Simulation summary

[r2SCAN] Pb2YLi (P4/mmm, No. 123): permittivity at 633 nm (ε1) = -9.7, permittivity at 633 nm (ε2) = 13
[r2SCAN] Y3RuRh2 (P4/mmm): permittivity at 633 nm (ε1) = -3.2, permittivity at 633 nm (ε2) = 11
[r2SCAN] Ni4MnEr (F-43m, No. 216): permittivity at 633 nm (ε1) = -13, permittivity at 633 nm (ε2) = 23
[r2SCAN] AuHoGe (P6_3mc, No. 186): permittivity at 633 nm (ε1) = 24, permittivity at 633 nm (ε2) = 30
[r2SCAN] ZnPt6Mg5 (Immm, No. 71): permittivity at 633 nm (ε1) = -11, permittivity at 633 nm (ε2) = 15
[r2SCAN] ZnAu3Mg2Y3 (Amm2, No. 38): permittivity at 633 nm (ε1) = -4.2, permittivity at 633 nm (ε2) = 21
[r2SCAN] Yb2IrGe2 (C2/m): permittivity at 633 nm (ε1) = 1.3, permittivity at 633 nm (ε2) = 16
[r2SCAN] Nb5W5Mo2 (C2/m): permittivity at 633 nm (ε1) = -3.2, permittivity at 633 nm (ε2) = 24